With G0W0 from r²SCAN, with spin-orbit coupling where it matters, averaged at 300 K, over all directions, we obtain for tetragonal ZrOSe in P4/nmm (start: r²SCAN, carriers: electrons) an average electron effective mass (G0W0) of 0.46 m_0.